DFT results

Formula & Space group & System & Theory & Remark & Result & experimental value \\
\hline
AuCu I & - & uniaxial strain ε = -1% along [110] & r2SCAN meta-GGA & - & lowest optical phonon frequency at Γ (imaginary shown as negative) 137.6 cm^-1 & - \\
rhombohedral strontium iridium germanide SrIrGe₂ & R3̄m & +2.25% (0001) biaxial strain & r2SCAN meta-GGA & - & lowest optical phonon frequency at Γ (imaginary shown as negative) 67.87 cm^-1 & - \\
wurtzite beryllium oxide & - & uniaxial strain ε = -1% along [11̄00] & DFT (PBEsol) & - & lowest optical phonon frequency at Γ (imaginary shown as negative) 321.3 cm^-1; average ε_∞ 3.129; n_∞ (orientational average) 1.769 & unstrained BeO (P63mc): electronic permittivity 2.95 (square of refractive index); unstrained BeO (bromellite (wurtzite type), P63mc): refractive index 1.719 (at 589 nm) \\
trigonal magnesium lanthanum arsenide Mg₂LaAs₂ & P3̄m1 & - & DFT (PBEsol) & - & lowest optical phonon frequency at Γ (imaginary shown as negative) 118.8 cm^-1 & - \\
MgZn4Se3Te2 & R3m & -1% biaxial strain in the (0001) plane & HSE06 hybrid DFT & - & lowest optical phonon frequency at Γ (imaginary shown as negative) 28.30 cm^-1 & - \\
Rh3Ir & Pm-3m & +3% uniaxial strain along [001], other dimensions held & HSE06 hybrid DFT & - & lowest optical phonon frequency at Γ (imaginary shown as negative) 147.0 cm^-1 & - \\
trigonal Ge12 Si3 Sn1 & P3m1 & -3% (0001) biaxial strain & DFT (PBEsol) & - & lowest optical phonon frequency at Γ (imaginary shown as negative) 29.34 cm^-1 & - \\
rhombohedral S1 Se1 Zn2 & R3m & - & DFT (PBEsol) & - & lowest optical phonon frequency at Γ (imaginary shown as negative) 61.41 cm^-1; κ_l,avg (300 K) 16.98 W m⁻¹ K⁻¹; phonon thermal conductivity κ_ph in the plane normal to c at 300 K 17.29 W m⁻¹ K⁻¹; lattice thermal conductivity κ_L along c at 300 K 16.37 W m⁻¹ K⁻¹; directionally averaged lattice thermal conductivity at 300 K without isotope scattering 17.79 W m⁻¹ K⁻¹ & - \\
tetragonal La1 Na1 O1 Se1 & P4/nmm & - & DFT (PBEsol) & - & lowest optical phonon frequency at Γ (imaginary shown as negative) 57.49 cm^-1; average ε_∞ 5.527; n_∞ (orientational average) 2.351; refractive index difference n_e − n_o -0.113 & - \\
MoPt2-type VPt2 & Immm & -2.25% biaxial strain in the (010) plane & MEAM (force field) & - & lowest optical phonon frequency at Γ (imaginary shown as negative) 112.7 cm^-1 & - \\
orthorhombic Br1 Cl3 Cs2 I2 Pb2 & Amm2 & shear strain of +5.4% between the [100] and [001] directions & CAM-B3LYP & - & lowest optical phonon frequency at Γ (imaginary shown as negative) 11.92 cm^-1 & - \\
Nb2AlC & R-3m & -1.5% biaxial strain in the (0001) plane & PET-MAD-S 1.6 (machine-learned potential) & - & lowest optical phonon frequency at Γ (imaginary shown as negative) 175.9 cm^-1 & - \\
Cd3GeI8 & R-3m & +0.5% biaxial strain in the (0001) plane & rVV10 & - & lowest optical phonon frequency at Γ (imaginary shown as negative) 33.25 cm^-1 & - \\
rhombohedral barium orthothiophosphate & R3̄m & - & DFT (PBEsol) & - & lowest optical phonon frequency at Γ (imaginary shown as negative) -40.46 cm^-1; average ε_∞ 5.994; n_∞ (orientational average) 2.448; refractive index difference n_e − n_o -0.125 & - \\
rutile tin dioxide & - & +2% (100) biaxial strain & DFT-LDA & - & lowest optical phonon frequency at Γ (imaginary shown as negative) 63.29 cm^-1 & - \\
orthorhombic As2 Ga1 In3 P2 & Amm2 & shear strain of +3.38% between the [100] and [010] directions & PET-MAD-S 1.6 (machine-learned potential) & - & lowest optical phonon frequency at Γ (imaginary shown as negative) 47.39 cm^-1 & - \\
monoclinic cadmium bromide CdBr₃ & C2 & - & PET-OMAD-S (machine-learned potential) & - & lowest optical phonon frequency at Γ (imaginary shown as negative) 19.03 cm^-1 & - \\
orthorhombic Mg-La compound MgLa₂ & Cmcm & - & DFT (PBEsol) & - & lowest optical phonon frequency at Γ (imaginary shown as negative) 21.42 cm^-1 & - \\
tetragonal La1 O8 Si2 Ta1 & I4̄ & - & DFT (PBEsol) & - & lowest optical phonon frequency at Γ (imaginary shown as negative) 95.36 cm^-1; average ε_∞ 4.698; n_∞ (orientational average) 2.167; refractive index difference n_e − n_o -0.032 & - \\
Pb2TiNbO6 & P4/mmm & - & HSE06 hybrid DFT & - & lowest optical phonon frequency at Γ (imaginary shown as negative) -46.16 cm^-1 & - \\
monoclinic palladium selenite & P2₁/m & -0.8% (001) biaxial strain & r²SCAN+rVV10 & - & lowest optical phonon frequency at Γ (imaginary shown as negative) 100.0 cm^-1 & - \\
tetragonal tin lead silicide Sn₂PbSi₅ & P4̄2m & same cell size and shape as Sn₂GeSi₅ & DFT (PBEsol) & - & lowest optical phonon frequency at Γ (imaginary shown as negative) 33.89 cm^-1 & - \\
tetragonal W-Mn compound W₅Mn₃ & I4/mmm & - & HSE06 hybrid DFT & doubtful & lowest optical phonon frequency at Γ (imaginary shown as negative) 113.6 cm^-1 & - \\
tetragonal indium aluminum phosphide InAl₄P₅ & I4̄m2 & - & DFT (PBEsol) & - & lowest optical phonon frequency at Γ (imaginary shown as negative) 68.58 cm^-1; average ε_∞ 8.758; n_∞ (orientational average) 2.959 & - \\
trigonal silicon diselenide & P3̄m1 & same cell size and shape as SiS₂ & vdW-DF3-opt2 & - & lowest optical phonon frequency at Γ (imaginary shown as negative) 140.9 cm^-1 & - \\
tetragonal Mg-Sc-Al compound Mg₂ScAl & P4/mmm & - & DFT (PBEsol) & - & lowest optical phonon frequency at Γ (imaginary shown as negative) 191.3 cm^-1 & - \\
orthorhombic As1 B1 In3 P3 & Amm2 & - & DFT (PBEsol) & - & lowest optical phonon frequency at Γ (imaginary shown as negative) 43.79 cm^-1; κ_l,avg (300 K) 9.745 W m⁻¹ K⁻¹; directionally averaged lattice thermal conductivity at 300 K without isotope scattering 9.781 W m⁻¹ K⁻¹ & - \\
2Ha-tantalum diselenide & - & uniaxial strain ε = +1.6% along [11̄00] & HSE06+D3(BJ) & - & lowest optical phonon frequency at Γ (imaginary shown as negative) 20.95 cm^-1 & - \\
orthorhombic tungsten indium oxide WInO₄ & Cmmm & +2% (001) biaxial strain & PET-MAD-S 1.6 (machine-learned potential) & - & lowest optical phonon frequency at Γ (imaginary shown as negative) 121.0 cm^-1 & - \\
trigonal hafnium zirconium carbide HfZr₂C₃ & P3m1 & +0.8% (0001) biaxial strain & SevenNet-l3i5 (machine-learned potential) & - & lowest optical phonon frequency at Γ (imaginary shown as negative) 77.18 cm^-1 & - \\
LuCu4In & F-43m & - & DFT (PBEsol) & - & lowest optical phonon frequency at Γ (imaginary shown as negative) 111.7 cm^-1 & - \\
monoclinic S5 Sb4 Te1 & C2/m & - & DFT (PBEsol) & - & lowest optical phonon frequency at Γ (imaginary shown as negative) -95.97 cm^-1 & - \\